Simulation summary

When TiPt8 (I4/mmm) is calculated with GFN1-xTB (tight binding), the conventional cell volume is 303.2 Å³ and the number of atoms in the cell is 18.
When NiAl3 (Pnma) is calculated with r2SCAN, the conventional cell volume (Z = 4) is 229.1 Å³ and the volume per atom is 14.32 Å³.